SnC₃O₈ [C2, no. 5]
functional: DFT (PBEsol)
unit cell volume: 226.5 Å³
number of atoms in the cell: 24

ZrCo₂Si₆ [Immm, no. 71]
functional: PW91
cell volume V: 263.1 Å³
number of atoms in the cell: 18
volume per atom: 14.61 Å³

W2Ta [Fmmm]
functional: EAM (force field)
cell volume (12 atoms): 197.4 Å³

BaAu3Ge [I4mm]
functional: DFT (PBE)
unit cell volume: 241.2 Å³
number of formula units Z: 2
volume per atom: 24.12 Å³

WBeSr₂O₆ [Fm3̄m, no. 225]
functional: r2SCAN meta-GGA
volume of the unit cell: 446.8 Å³
number of atoms in the cell: 40

GaLiSi₂O₆ [Cc, no. 9]
functional: r2SCAN meta-GGA
unit cell volume (Z = 4): 676.4 Å³

SiGe [P1, no. 1]
functional: DFT (PBE)
unit cell volume: 158.8 Å³
number of formula units Z: 4

Rb3CeF6 [Fm-3m]
functional: r2SCAN meta-GGA
unit cell volume (Z = 4): 945.2 Å³

LaHO [F-43m]
functional: r2SCAN meta-GGA
conventional cell volume (12 atoms): 182.6 Å³

ScPrO₃ [Pnma, no. 62]
functional: HSE06+D3
conventional cell volume: 255.0 Å³
number of atoms in the cell: 20
volume per atom: 12.75 Å³

TaW2Nb2 [I4/mmm]
functional: r²SCAN+SOC
unit cell volume: 170.2 Å³
number of atoms in the cell: 10

ordered Hf₀.₅Zr₀.₅O₂ [P4̄m2, no. 115]
functional: vdW-DF-C09
unit cell volume: 66.51 Å³
number of atoms in the cell: 6

In2NAs [R3m]
functional: r²SCAN+SOC
unit cell volume (hexagonal axes): 257.8 Å³
number of formula units Z: 3

DyRuB2 [Pnma]
functional: r2SCAN meta-GGA
unit cell volume (16 atoms): 197.6 Å³
volume per atom: 12.35 Å³

Pd₂Ni₂Fe₇Cr₃ [P4mm, no. 99]
functional: DFT (PBEsol)
remark: doubtful
cell volume (Z = 1): 159.4 Å³
volume per atom: 11.38 Å³

cubic WCaBa₂O₆
functional: r2SCAN meta-GGA
cell volume V: 593.7 Å³
number of formula units Z: 4